Calculated properties

1. Ca2VPt7P3 (I-4m2): r2SCAN meta-GGA unit-cell volume (Z = 2) 435.5 Å³
2. FeCu5PtNi (Amm2): DFT (PBEsol) unit-cell volume (16 atoms) 189.5 Å³, volume per atom 11.84 Å³
3. Ge3Te2Br2 (R-3m): r2SCAN+rVV10 unit-cell volume (hexagonal axes, Z = 3) 580.0 Å³
4. LiYbO2 (I4_1/amd): DFT (PBEsol) unit-cell volume (16 atoms) 187.2 Å³
5. Ni3Si (I4/mmm): r2SCAN meta-GGA unit-cell volume (8 atoms) 83.52 Å³, volume per atom 10.44 Å³
6. La2GdPb9 (P-3m1): r2SCAN meta-GGA unit-cell volume 358.0 Å³, number of formula units Z 1, volume per atom 29.84 Å³
7. BiMgS2Br (C2/m): r2SCAN meta-GGA unit-cell volume 481.6 Å³, number of atoms in the cell 20
8. hcp Zr: r2SCAN meta-GGA unit-cell volume (2 atoms) 47.03 Å³
9. Pt2ZrGeN4 (Cm): optB88-vdW unit-cell volume (16 atoms) 222.3 Å³, volume per atom 13.89 Å³
10. TiSi (P4/mmm): DFT (PBEsol) unit-cell volume 28.07 Å³, number of formula units Z 1
11. Ni3Ag3Sn2 (P-6m2): AM05 unit-cell volume 121.8 Å³, number of atoms in the cell 8
12. Hf12In3Bi (P4/mmm): r2SCAN meta-GGA unit-cell volume (Z = 1) 347.4 Å³
13. Ga2PAs (P3m1): PET-OMAD-S (machine-learned potential) unit-cell volume 85.46 Å³, number of atoms in the cell 4, volume per atom 21.36 Å³
14. Cu4Zn3Ga2 (R-3m): r2SCAN meta-GGA unit-cell volume (hexagonal axes) 368.0 Å³, number of atoms in the cell 27
15. Ni2PdInSn2 (Imma): r2SCAN meta-GGA unit-cell volume (24 atoms) 436.9 Å³
16. C14H14PtO16 (P-1): rVV10 unit-cell volume (45 atoms) 431.9 Å³